First-principles data

crystal, symmetry, system, method, remark, result
Sr2MnPdO6, R-3m, -, HSE06, -, size of the largest magnetic moment inside any manganese atomic sphere 2.61 Bohr magnetons
Sr3(BO3)As, P63/mmc, electrons, r²SCAN + SOC, -, thermopower S with 1e+18 carriers/cm³ at 900 K -630 μV/K; thermopower S with 1e+19 carriers/cm³ at 900 K -436 μV/K; thermopower S with 1e+20 carriers/cm³ at 900 K -270 μV/K; thermopower S with 1e+21 carriers/cm³ at 900 K -153 μV/K
monoclinic Cs4AuI2Cl, P2/m, -, HSE06, -, calculated minimum vertical gap between the valence and conduction bands 4.00 eV; calculated E_g (with SOC) 3.87 eV; calculated lowest direct bandgap including spin-orbit interaction 3.91 eV
orthorhombic SrIn2S4, Fddd, "Sr vacancy, site 8b at 0.12 0.12 0.62, in the growth that favours it most", r²SCAN+rVV10 with HSE06 band edges, further charges may be stable, defect formation energy at mid-gap 1.62 eV
cubic Pd4SnBi, F-43m, -, PBEsol+DMFT, -, largest long-lived d-shell local moment in the paramagnetic state 0.062 Bohr magnetons; largest unscreened (instantaneous) d-shell local moment 0.679 Bohr magnetons; effective mass enhancement 1.078
CdGa4Sb4Se, R3m, (11-20) surface, r2SCAN, -, VBM depth below vacuum 4.92 eV
orthorhombic Na2SeO4, Fddd, at 300 K, r2SCAN, -, 3rd-order/2nd-order force ratio in percent for thermal displacements with classical statistics 17; 100 × κ_C/(κ_P + κ_C) 22
P6_3/mmc Cr2AlC(0001) on a Pnma SrTa2O6(101) substrate, -, -, r²SCAN+rVV10, this method failed a lab check: work of separation, interface separation energy 0.70 J/m²
monoclinic TbMoO4F, P2_1/c, -, r2SCAN, -, shear modulus μ 40.0 GPa; Young's modulus E 105 GPa; Poisson's ratio ν 0.31; ρ 5.69 g/cm^3; incompressibility K 91.7 GPa; universal anisotropic index 0.16
cubic ErSb, Pm-3m, -, r²SCAN+rVV10, -, mean Er Bader volume 17.8 Å^3; mean Sb Bader volume 34.5 Å^3
tetragonal Cs2PdH4, P4_2/mnm, "(100) facet, H termination above Cs2PdH2", r²SCAN+rVV10, -, outward displacement of the outermost H atoms relative to the slab centre -0.14 angstrom
triclinic Ag2Au5Ge2, P-1, -, r2SCAN, -, volume-specific absorption cross-section σ_abs/V of a small sphere in H₂O (400–700 nm) 14 μm²/μm³; volume-specific absorption cross-section σ_abs/V of a small sphere in H₂O (700–1350 nm) 3.1 μm²/μm³
trigonal Ru7Rh2, P-31m, -, HSE06, without LO-TO splitting, maximum zone-center phonon frequency (no LO-TO splitting) 245 cm-1
orthorhombic VNiSi, Pnma, -, "r²SCAN+DMFT at 600 K with a fixed double counting, paramagnetic", -, paramagnetic DMFT band gap 0.0 eV; correlation-induced mass enhancement calculated with DMFT 1.36; DMFT electronic specific heat coefficient per formula unit 7.3 mJ/(mol K²); highest DMFT-calculated instantaneous local moment along the quantization axis 1.91 Bohr magnetons; largest long-lived local moment of the paramagnet along a single axis from dynamical mean-field theory 0.35 Bohr magnetons
KCoS2, P-3m1, -, r2SCAN, -, ΔE(VB1–VB2) 0.04 eV
monoclinic Ag2CO3, -, -, r2SCAN, -, mean Ag Bader volume 17.6 Å^3; mean C Bader volume 3.0 Å^3; mean O Bader volume 12.3 Å^3